Calculated properties

| Compound | Space group | Theory | Shear modulus [GPa] | Young's modulus [GPa] | Poisson ratio | Density [g/cm³] | Hydrostatic bulk modulus [GPa] | Universal anisotropy index |
|---|---|---|---|---|---|---|---|---|
| NiMnI4 | R-3m | r²SCAN+U+rVV10 | 12.4 | 31.3 | 0.26 | 5.40 | 18.9 | 2.5 |